| crystal | theory | relative formation volume ΔV_f/V_elements [%] | heat of formation [eV/atom] | reaction energy for formation from competing phases [eV/atom] |
|---|---|---|---|---|
| Cu4Al with gold occupying 6 out of 16 copper sites | r²SCAN | -1.87 | -0.198 | -0.0070 |